DFT results

1. C₁₀H₁₄CdN₄O₄ [P1̄, no. 2]: r²SCAN+rVV10 energy above the convex hull 172 meV per atom, crystal binding energy relative to isolated atoms 4.63 eV/atom, crystal density 1.98 g/cm³
2. CsSbO(OH)4 [P-1]: DFT (r2SCAN) energy above the convex hull 0.0 meV per atom, crystal binding energy relative to isolated atoms 3.84 eV/atom, crystal density 4.08 g/cm³, ΔE_f with SOC -1.400 eV/atom